Within r2SCAN, Cd₄OS₃ (Pmn2₁) is found to have a vib. free energy (50 K) of 35 meV per atom, a vib. free energy (100 K) of 29 meV per atom, a vib. free energy (200 K) of 9 meV per atom, a vib. free energy (298 K) of -22 meV per atom, a vib. free energy (600 K) of -159 meV per atom and a vib. free energy (1000 K) of -400 meV per atom.

Within AMSET in r²SCAN with spin-orbit coupling, ordered In₁.₅Al₀.₅O₃ (R3̄) (temperature: 300, carriers: electrons, doping: 19) is found to have an electron mobility at 300 K (AMSET) of 341 cm² V⁻¹ s⁻¹, an AMSET thermopower at n = 10¹⁹ cm⁻³ and T = 300 K of -113 μV/K and a peak n-type thermoelectric power factor S²σ at 300 K from AMSET of 3.7 μW/(cm K²).

Within r2SCAN, Sc3IrGa3 (C2/m) is found to have a ρλ figure of merit along the worst transport axis of 76.5 ×10⁻¹⁶ Ω m².

zinc iron oxide (ZnFe₅O₈) (I4̄m2) was studied in r²SCAN+U, where its shortest Zn–O distance equals 1.98 Å and its shortest Fe–O distance equals 1.99 Å.

zirconium gallium boride (Zr₆Ga₂B) (P6̄2m) was studied in r2SCAN, where its mean atomic volume equals 19.4 Å³/atom.

copper iridium tantalum oxide (CuIrTaO₆) (Pc) was studied in r²SCAN+U, where its E_form equals -1.72 eV atom⁻¹.

Within r2SCAN, AlTa₃(PO₄)₆ (R3) is found to have a static relative permittivity of 9.1.

the La-Zn compound La₃Zn₈ (Immm) was studied in r2SCAN, where its second-order elastic constant C11 equals 81.0 GPa, its second-order elastic constant C12 equals 44.5 GPa, its second-order elastic constant C13 equals 57.7 GPa, its second-order elastic constant C22 equals 113 GPa, its second-order elastic constant C23 equals 46.3 GPa and its second-order elastic constant C33 equals 102 GPa.

indium niobium sulfide (InNb₃S₆) (P6₃/mcm) was studied in r2SCAN, where its ρλ figure of merit along the worst transport axis equals 35.2 ×10⁻¹⁶ Ω m².

Within PBEsol, titanium cobalt nickel silicide (TiCo₂NiSi₅) (P3m1) ([112̄0] axis strained uniaxially by +1.6%) is found to have a mean atomic volume of 13.2 Å³/atom.

Mg3Y4Ag (P4/mmm) (on the lattice of Mg3La4Ag) was studied in HSE06, where its theoretical band-gap energy equals 0.00 eV.

Within a hydrogen-like model (on r²SCAN+rVV10's band mass), the Mgᵢ defect in ordered In₀.₁₂₅Ga₀.₈₇₅Sb (F4̄3m) (remark: a hydrogen-like estimate) is found to have a donor level below the CBM of 0.00 eV and a deepest defect energy level (above the VBM or below the CBM, whichever is closer) of 0.02 eV.

the Sr-Ca-Zn-Bi compound SrCaZnBi₂ (Cmc2₁) was studied in HSE06 + spin-orbit coupling, where its S (undoped, τ ∝ 1/DOS, 300 K) equals -9 μV/K, its S (undoped, τ ∝ 1/DOS, 600 K) equals -11 μV/K and its S (undoped, τ ∝ 1/DOS, 900 K) equals -9 μV/K.

Within HSE06, CsTl2NpCl8 (P-1) is found to have a theoretical direct band gap of 0.57 eV.

Within r²SCAN+rVV10 with HSE06 band edges, hexagonal InN (112̄0) contacted by rhombohedral Ni₃S₂ (011̄2) (remark: this method failed a lab check: a barrier's change between two metals on one substrate) is found to have an n-type Schottky barrier of -0.542 eV and a p-type Schottky barrier of 1.23 eV.

Within r²SCAN+rVV10, PbGa2Cl6 (C2/c) is found to have a mean atomic volume of 28.9 Å³/atom.

Within PBEsol, Cd5SnS4Te2 (P3m1) (on the lattice of Cd5ZnS4Te2) is found to have a theoretical direct band gap of 0.155 eV.

AgLi₂AsS₄ (I4̄2m) was studied in PBEsol, where its harmonic average of the effective mass of holes over crystal directions equals 1.327 m_0, its polycrystalline shear modulus in the Voigt-Reuss-Hill approximation equals 13.74 GPa, its Young's modulus E in the Hill approximation equals 37.13 GPa, its second-order elastic constant C11 equals 58.65 GPa and its second-order elastic constant C12 equals 41.95 GPa.

Within r²SCAN+U+rVV10, In₂VCl₂F₂ (C2/m) is found to have a hole effective mass at 10 degrees from the direction perpendicular to the bc plane of 3.0 m_0, a hole effective mass along the b axis of 5.4 m_0 and an effective mass of holes at 10° to the c-axis of 17 m_0.

C₄H₂₂Cl₃O₁₀Pr (P1̄) was studied in r²SCAN+rVV10, where its second-order elastic constant C45 equals -2.9 GPa, its second-order elastic constant C46 equals -1.7 GPa and its second-order elastic constant C56 equals 1.2 GPa.

Within r2SCAN, the Ba-Ru-In compound BaRu₂In₉ (P6/mmm) is found to have a Ru quadrupolar coupling constant CQ (absolute value) of 43.8 MHz and a highest-frequency Ru NQR line of 13.1 MHz.

strontium gallium hydride (SrGaH₅) (Pnma) (300 K) was studied in r2SCAN, where its phonon frequency below which 50% of the heat is carried equals 55 cm-1.

Within r²SCAN+U shifted to the HSE06 gap, Ca₂MgCr₂O₈·2H₂O (P1̄) is found to have a n(0) of 1.90, a high-frequency relative permittivity of 3.60, a real part of the complex refractive index at 589 nm of 1.96, a long-wavelength birefringence of 0.101, an optical birefringence at 589 nm of 0.125 and an E_onset (direct absorption, α = 1/μm) of 2.45 eV.

Within r²SCAN + spin-orbit coupling, electrons in the conduction band of magnesium zinc platinum oxide (MgZnPtO₄) (Imma) is found to have a Seebeck coefficient α for a doping density of 1e+18/cm³ at 600 K of -570 μV/K, a Seebeck coefficient α for a doping density of 1e+19/cm³ at 600 K of -377 μV/K, a Seebeck coefficient α for a doping density of 1e+20/cm³ at 600 K of -220 μV/K and a Seebeck coefficient α for a doping density of 1e+21/cm³ at 600 K of -112 μV/K.

Within PBEsol+DMFT at 600 K, barium niobium oxide (BaNb₄O₆) (P4/mmm) is found to have a magnetic-ion contribution to the states at the poorer edge of the DMFT gap (0 if there is no gap or a wide band sets it) of 0.00 %.

Within r²SCAN+rVV10, RbAgB2Br8 (R-3) is found to have a theoretical band-gap energy of 3.87 eV.

S on P's site in Ca3Si8P14 (P21/c) (site 4e at 0.41 0.1 0.29) was studied in r²SCAN with HSE06 band edges (remark: further charges may be stable), where its transition level (−1/+1) above Ev equals 1.00 eV and its transition level (−1/+1) below Ec equals 0.53 eV.

tetragonal ZrOS (P4/nmm) was studied in r2SCAN, where its Zr-projected mean phonon frequency equals 201 cm-1, its O-projected mean phonon frequency equals 466 cm-1 and its S-projected mean phonon frequency equals 277 cm-1.

Within GLLB-SC, ZrSnS₂Se₂ (P3m1) (-2.4% isotropic strain within the (0001) plane) is found to have a harmonic average of the effective mass of holes over crystal directions of 0.363 m_0.

the Mo-Co-Rh compound MoCo₂Rh (Cmcm) was studied in r2SCAN, where its incompressibility equals 245 GPa.

SiSe (Cmc2₁) was studied in r²SCAN + spin-orbit coupling (remark: The undoped crystal's own electrons and holes change the coefficient by 10 μV/K or more up to 10¹⁸ per cm³ at 600 K and up to 10¹⁹ at 900 K, and the second set's often at heavier doping and lower temperature too. Those values, of which some even have their sign reversed, hang on the gap, and on giving electrons and holes the same relaxation time. r2SCAN usually makes a gap too narrow. HSE06 gives these bands a gap of 1.01 eV), where its undoped a-axis Seebeck coefficient at 300 K equals -844 μV/K, its undoped a-axis Seebeck coefficient at 600 K equals -458 μV/K, its undoped a-axis Seebeck coefficient at 900 K equals -316 μV/K, its undoped thermopower at 300 K with ∇T along b equals 528 μV/K, its undoped thermopower at 600 K with ∇T along b equals 417 μV/K and its undoped thermopower at 900 K with ∇T along b equals 336 μV/K.

lithium calcium copper nitride (Li₃CaCuN₂) (Imma) was studied in r2SCAN, where its incompressibility equals 74 GPa.